| formula | symmetry | system | theory | result |
|---|---|---|---|---|
| SnTiZr2 | P4/mmm | - | r2SCAN | mean Zr Bader volume 19.5 Å^3; mean Ti Bader volume 16.0 Å^3; mean Sn Bader volume 30.2 Å^3 |
| Ag4Ga | I4/m | - | r2SCAN | average net Bader charge per Ag atom -0.07 e; average net Bader charge per Ga atom 0.26 e |
| V4CP2 | P-62m | C and P on each other's sites, charge: 0 | r2SCAN | close anti-site pair energy 2.42 eV |
| ordered AlAs0.5Sb0.5 | I-42d | - | PBEsol | bulk modulus K 62 GPa |
| Zn2FeV3O11 | P-1 | - | r2SCAN+U | calculated minimum direct energy gap 2.02 eV |
| MgRh3Zr2 | P4/mmm | - | PET-OMat-S (machine-learned potential) | frequency of the lowest Γ-point optical mode (negative values denote imaginary frequencies) 77.35 cm-1 |
| Br6NaRbSr2 | R3 | - | r2SCAN+rVV10 | in-plane (ab) hole effective mass 7.4 mₑ; c-axis hole effective mass 7.4 mₑ |
| Na2PtTe2 | Cmc21 | - | r2SCAN+rVV10 | E_above_hull 24 meV atom⁻¹; crystal binding energy relative to isolated atoms 3.46 eV/atom; volumetric mass density 6.16 g/cm3; formation energy per atom including spin-orbit coupling -0.760 eV/atom |